{"formula": "Al4 Cd1 Ir4 Li3 Rh4", "sg": "No. 215", "xc": "SevenNet-0 (machine-learned potential)", "ΔH_f [eV atom⁻¹]": -0.61}
{"formula": "Ca4CoSe5", "sg": "R-3m", "xc": "r2SCAN", "net magnetization [μ_B/atom]": 0.30}
{"formula": "ordered CuSn0.5Si0.5Br6", "sg": "No. 2", "xc": "PBEsol+DMFT", "maximum long-time d-shell magnetic moment in the paramagnetic phase [μB]": 0.046, "largest instantaneous d-shell magnetic moment [μB]": 0.301, "quasi-particle mass in units of the bare band mass": 1.004}
{"formula": "thortveitite-type Lu2Si2O7", "xc": "r2SCAN", "nearest-neighbour Si–O distance [angstrom]": 1.62, "nearest-neighbour Lu–O distance [angstrom]": 2.20}
{"formula": "P-43m Cu3VS4(100) on F-43m BN(110)", "xc": "r2SCAN+rVV10", "shortest distance across the interface [angstrom]": 1.92}
{"formula": "Cr2 Li3 O5", "sg": "No. 2", "xc": "r2SCAN+U", "energy above the convex hull [meV atom⁻¹]": 18, "density [g/cm³]": 3.99}
{"formula": "Br2 Cl2 Li1 Tl1", "sg": "No. 11", "case": "2 + 2 superlattice", "xc": "rev-vdW-DF2", "conduction-band effective mass [m0]": 0.36}
{"formula": "Co3 S8", "sg": "No. 148", "xc": "r2SCAN", "principal component of the electric field gradient at the cobalt site [×10²¹ V/m²]": 2.67, "Co quadrupolar asymmetry parameter η_Q": 0.84, "magnitude of e²qQ/h at the Co site [MHz]": 27.1, "highest-frequency Co NQR line [MHz]": 5.37}
{"formula": "Bi3 O6 Sc1", "sg": "No. 14", "xc": "r2SCAN", "avg. Bader vol. (Bi) [Å^3]": 17.9, "avg. Bader vol. (Sc) [Å^3]": 8.5, "avg. Bader vol. (O) [Å^3]": 14.0}
{"formula": "H3 Mn4 O8", "sg": "No. 8", "xc": "r2SCAN+U", "largest atom-resolved magnetic moment [μB]": 3.38, "volume magnetization μ_0M [T]": 1.35, "energy of the lowest non-ferromagnetic order relative to the ferromagnetic state [meV per magnetic atom]": 10}
{"formula": "Pm-3m ScRh3(100) grown on Im-3m Nb(110)", "xc": "r2SCAN+rVV10", "ideal work of separation (W_sep) [J/m2]": 5.82, "shortest distance across the interface [angstrom]": 2.51, "work function of ScRh3 minus that of Nb [eV]": 0.26}
{"formula": "AgZn2GaSe4", "sg": "I-42m", "case": "at 300 K", "xc": "r2SCAN", "cutoff frequency for 50% of the phonon heat transport in 100 nm grains [cm⁻¹]": 53, "cutoff frequency for 90% of the phonon heat transport in 100 nm grains [cm⁻¹]": 109}
{"formula": "Na4 Se8 U1 Y3", "sg": "No. 166", "xc": "r2SCAN+rVV10", "energy above the convex hull [meV atom⁻¹]": 6, "cohesive energy of the solid [eV atom⁻¹]": 4.70, "density [g/cm³]": 4.99, "ΔE_f with SOC [eV atom⁻¹]": -1.871}
{"formula": "P-6m2 TaN(10-10) grown on Fm-3m Li2Se(110)", "xc": "r2SCAN+rVV10", "remark": "this method failed a lab check: work of separation", "ideal work of separation (W_sep) [J/m2]": 0.66}
{"formula": "Cl4 Gd3 O4 U1", "sg": "No. 25", "xc": "r2SCAN+U shifted to the HSE06 gap", "refractive index at 589 nm for light polarized along a": 2.08, "refractive index along the b axis at 589 nm": 2.08, "index of refraction for c-polarized light (589 nm)": 2.03}
{"formula": "Li2 Nb4 O11", "sg": "No. 15", "case": "free holes", "xc": "HSE06 + SOC", "absolute Seebeck coefficient S(T = 600 K) at doping level N = 1e+18 cm⁻³ [μV/K]": 760, "absolute Seebeck coefficient S(T = 600 K) at doping level N = 1e+19 cm⁻³ [μV/K]": 562, "absolute Seebeck coefficient S(T = 600 K) at doping level N = 1e+20 cm⁻³ [μV/K]": 367, "absolute Seebeck coefficient S(T = 600 K) at doping level N = 1e+21 cm⁻³ [μV/K]": 187}
{"formula": "Ni2 Ru1 W1", "sg": "No. 139", "xc": "r2SCAN", "calculated bandgap energy [eV]": 0.00}
{"formula": "Sn(100) bonded to BeAl2O4(100)", "xc": "r2SCAN+rVV10 with HSE06 band edges", "electron injection barrier [eV]": 4.97}
{"formula": "In1 Mn1 O6 W1", "sg": "No. 102", "xc": "r2SCAN+U", "calculated smallest direct band-gap energy E_g,dir [eV]": 0.95, "bandgap calculated with spin–orbit coupling (SOC) [eV]": 0.91}
{"formula": "SrLaGaS4", "sg": "P21/m", "xc": "r2SCAN", "E_g (r2SCAN, no SOC) [eV]": 1.95}
{"formula": "ordered ZnSe0.75S0.25", "sg": "No. 160", "case": "substitutional Li impurity at the Zn site, site 3a at 0 0 0.74", "xc": "HSE06", "(0/−) CTL above the VBM [eV]": 0.11, "(0/−) CTL below the CBM [eV]": 2.36}
{"formula": "RbNa2CuO2", "sg": "I4/mmm", "xc": "HSE06", "calculated direct gap E_g,dir [eV]": 3.883}
{"formula": "AgGeIO6", "sg": "P-31c", "xc": "r2SCAN", "principal component of the electric field gradient at the iodine site [×10²¹ V/m²]": 3.70, "I quadrupolar asymmetry parameter η_Q": 0.00, "magnitude of e²qQ/h at the I site [MHz]": 61.5, "highest-frequency I NQR line [MHz]": 18.5, "principal component of the electric field gradient at the oxygen site [×10²¹ V/m²]": 13.4, "O quadrupolar asymmetry parameter η_Q": 0.78}
{"formula": "Mn1 Na2 Pu1 S4", "sg": "No. 10", "xc": "r2SCAN", "mean atomic volume [Å3/atom]": 21.3}
{"formula": "Fe2 Mg2 Sc5", "sg": "No. 64", "xc": "r2SCAN", "principal component of the electric field gradient at the magnesium site [×10²¹ V/m²]": -0.88, "Mg quadrupolar asymmetry parameter η_Q": 0.20, "magnitude of e²qQ/h at the Mg site [MHz]": 4.26, "highest-frequency Mg NQR line [MHz]": 1.27, "principal component of the electric field gradient at the iron site [×10²¹ V/m²]": 1.36, "Fe quadrupolar asymmetry parameter η_Q": 0.92}
{"formula": "Ba2 In1 S5 Ti1", "sg": "No. 36", "xc": "HSE06", "calculated bandgap energy [eV]": 2.26}
{"formula": "Mg5AgAu2In2", "sg": "P4/mbm", "xc": "r2SCAN", "DOS at E_F with SOC [per eV per atom]": 0.32}
{"formula": "Mg1 Pt2 Sn2", "sg": "No. 12", "xc": "r2SCAN", "DOS at E_F with SOC [per eV per atom]": 0.26}
{"formula": "R-3m Bi4Se3(0001) on Im-3m Fe(110)", "xc": "r2SCAN+rVV10", "ideal work of separation (W_sep) [J/m2]": 2.07, "shortest distance across the interface [angstrom]": 2.33, "work function of Bi4Se3 minus that of Fe [eV]": 0.03}
{"formula": "La1 N3 Ta1", "sg": "No. 8", "xc": "HSE06", "calculated bandgap energy [eV]": 2.35}
{"formula": "As2 Cu1 O6", "sg": "No. 12", "xc": "r2SCAN", "∂E_g/∂p [meV/GPa]": -18.3, "calculated V(dE_g/dV) [eV]": 2.51, "calculated V(∂E_g^dir/∂V) [eV]": 2.54, "logarithmic derivative of the magnetic moment with respect to volume": -0.03, "hydrostatic bulk modulus [GPa]": 137}
{"formula": "Cs2NaRhI6", "sg": "Fm-3m", "xc": "r2SCAN+rVV10 shifted to the HSE06 gap", "zero-frequency electronic refractive index": 2.24, "ion-clamped dielectric constant": 5.02, "real part of the complex refractive index at 589 nm": 2.94, "E_onset (direct absorption, α = 1/μm) [eV]": 2.06, "calculated absorption onset energy minus bandgap [eV]": 0.64, "E_onset (direct absorption, α = 10/μm) [eV]": 2.24}